Computed values

With DFT-PBE, we obtain for Y4PO4Cl (space group P2/m) a unit cell volume (Z = 1) of 170.5 Å³.

Calculations on Tl2WCl6 (thallium tungsten chloride) (space group Fm-3m) with DFT-PBE yield a conventional cell volume (36 atoms) of 1022 Å³ and a volume per atom of 28.38 Å³.